{"compound": "orthorhombic Ga5N2P2As", "space_group": "Imm2, No. 44", "system": "-1% uniaxial strain along [010]", "method": "r2SCAN meta-GGA", "maximum distance from P to its first-shell neighbors [angstrom]": 2.313, "mean ε_trans [%]": 0.261}
{"compound": "monoclinic WP2", "space_group": "C2/m, No. 12", "system": "+3% biaxial strain in the (100) plane", "method": "r2SCAN meta-GGA", "maximum distance from P to its first-shell neighbors [angstrom]": 2.774, "ε_⊥ (normal to the (100) plane) [%]": -1.619}